molybdenum (Mo)
functional: r2SCAN meta-GGA
unit-cell volume (2 atoms): 31.35 Å³
volume per atom: 15.68 Å³

orthorhombic barium strontium iron oxide Ba$_{3}$SrFeO$_{5}$ (Cmcm, no. 63)
functional: r2SCAN+U
unit-cell volume: 756.8 Å³
number of atoms in the cell: 40

InY6Li (P-6m2)
functional: PET-MAD-S 1.6 (machine-learned potential)
unit-cell volume: 232.0 Å³
number of atoms in the cell: 8

Rb4ClF3 (Pm-3m)
functional: DFT (PBEsol)
unit-cell volume: 210.7 Å³
number of atoms in the cell: 8

tetragonal Ti-Au-Cu compound TiAuCu$_{2}$ (P4/mmm, no. 123)
functional: DFT (PBEsol)
unit-cell volume (4 atoms): 56.14 Å³
volume per atom: 14.04 Å³

hexagonal titanium monosulfide (TiS) (P$\bar{6}$m2, no. 187)
functional: r2SCAN meta-GGA
unit-cell volume: 29.66 Å³
number of formula units Z: 1

trigonal lanthanum bismuth indium oxide LaBiIn$_{2}$O$_{6}$ (P$\bar{3}$m1, no. 164)
functional: MACE-MPA-0 (machine-learned potential)
unit-cell volume (10 atoms): 158.8 Å³

Ca2ErFe2Ga7 (No. 166)
functional: DFT (PBE)
unit-cell volume (hexagonal axes, Z = 3): 663.5 Å³

orthorhombic In$_{4}$S$_{3}$Si (Cmmm, no. 65)
functional: r2SCAN+D4
unit-cell volume: 347.4 Å³
number of atoms in the cell: 16

orthorhombic barium yttrium aluminum telluride Ba$_{2}$YAlTe$_{5}$ (Cmc2$_{1}$, no. 36)
functional: r2SCAN+rVV10
unit-cell volume (Z = 4): 1277 Å³

monoclinic BiNaO$_{6}$TiZr (Cm, no. 8)
functional: MACE-MPA-0 (machine-learned potential)
unit-cell volume (20 atoms): 339.5 Å³

tetragonal Al-W compound AlW$_{4}$ (I4/m, no. 87)
functional: MACE-MPA-0 (machine-learned potential)
unit-cell volume (Z = 2): 158.4 Å³

LaGaAl (P-6m2)
functional: DFT-LDA
unit-cell volume: 69.39 Å³
number of atoms in the cell: 3

GeHf3O8 (P312)
functional: DFT (PBEsol)
unit-cell volume (Z = 2): 641.7 Å³

tetragonal Pt-Ni-Ga compound PtNiGa$_{2}$ (P4/mmm, no. 123)
functional: DFT (PBEsol)
unit-cell volume: 53.49 Å³
number of atoms in the cell: 4

tetragonal magnesium copper bismuth bromide MgCuBiBr (P4/mmm, no. 123)
functional: DFT-LDA
unit-cell volume (4 atoms): 91.01 Å³

monoclinic zirconium gallium silicide Zr$_{4}$Ga$_{3}$Si$_{5}$ (Cm, no. 8)
functional: DFT (PBEsol)
unit-cell volume (24 atoms): 405.2 Å³

orthorhombic W-Mo compound WMo$_{2}$ (Cmcm, no. 63)
functional: r2SCAN meta-GGA
unit-cell volume (Z = 4): 188.8 Å³

monoclinic iron nickel zinc antimonide Fe$_{5}$Ni$_{2}$ZnSb$_{16}$ (P2/m, no. 10)
functional: r2SCAN meta-GGA
unit-cell volume (Z = 1): 512.6 Å³

monoclinic sodium iron sulfide NaFeS$_{2}$ (C2/m, no. 12)
functional: MS0
remark: not the ground state; doubtful: it relaxed to a cell whose proportions differ from the given one's by over 8%
unit-cell volume: 297.7 Å³
number of atoms in the cell: 16

tetragonal indium aluminum antimonide InAl$_{4}$Sb$_{5}$ (I$\bar{4}$, no. 82)
functional: HSE06 hybrid DFT
unit-cell volume: 607.2 Å³
number of formula units Z: 2

tetragonal lead bismuth niobate (PbBi$_{2}$Nb$_{2}$O$_{9}$) (I4/mmm, no. 139)
functional: r2SCAN meta-GGA
unit-cell volume: 378.6 Å³
number of formula units Z: 2

hcp copper
functional: DFT-LDA
unit-cell volume (2 atoms): 21.87 Å³

tetragonal Sc-In compound Sc$_{2}$In$_{3}$ (P4/m, no. 83)
functional: r2SCAN meta-GGA
unit-cell volume: 225.9 Å³
number of formula units Z: 2